First-principles data

Formula  Symmetry  Functional  E_coh (DMC) [eV/atom]
SbClOF8  No. 33  diffusion Monte Carlo on cohesion (with LDA's fixed nodes)  2.79
NaP4N7  No. 15  diffusion Monte Carlo on cohesion (with LDA's fixed nodes)  4.61
MgScO(BO3)  No. 26  diffusion Monte Carlo on cohesion (with LDA's fixed nodes)  6.45